Computed values

compound, space group, case, method, remark, result
melilite-type Eu2Be2SiO7, -, -, DFT (r2SCAN), -, calculated energy band gap 0.29 eV
KNbF6, P42/mcm, -, r2SCAN shifted to the HSE06 gap, -, refractive index in the long-wavelength limit 1.49; clamped-ion dielectric permittivity ε(∞) 2.21; 589 nm refractive index 1.50; birefringence in the long-wavelength limit 0.003; Δn(589 nm) 0.003; Abbe number (ν_d) 56
Pd3Zn2Al, Cmmm, -, DFT (r2SCAN), -, unscreened plasma energy of the conduction electrons 7.19 eV; minimum unscreened ħω_p over polarizations 6.86 eV; lowest plasmon frequency 15.96 eV; plasmonic quality factor −ε_1/ε_2 at 633 nm 1.9; α_s (opaque sample) 25 %; visible transmittance T_vis at a film thickness of 10 nm 55 %
Ba2Sn3O8, C2/m, "N on O's site, site 4i at 0.09 0 0.4, in the growth that favours it most", r2SCAN with HSE06 band edges, -, formation energy in the +2 charge state with the Fermi level at the valence band maximum 1.84 eV; formation energy in the 0 charge state with the Fermi level at the valence band maximum 3.09 eV; formation energy in the -1 charge state with the Fermi level at the valence band maximum 5.11 eV
Mg14GaSn, P-6m2, "neutral Mg vacancy defect (next to 12 Mg), 32-atom supercell, elemental reference states", DFT (LDA), doubtful: it includes the strain energy of another functional's geometry, formation energy E_f 1.05 eV
cubic antiperovskite Ba3AsN, -, -, r2SCAN+rVV10, -, convex hull distance ΔE_hull 84 meV per atom; E_coh per atom 3.89 eV/atom; ρ_calc 5.33 g/cm^3
W2Ru4IrPt, C2, C2 order, SG4, -, density of states N(E) averaged over approximately E_F ± 0.4 eV 0.560 states/eV per atom
Sc3Ru3GaGe2, P-62m, -, DFT (r2SCAN), -, L* 75; CIE a* 3; color parameter b* 0.00; CIELAB chroma 3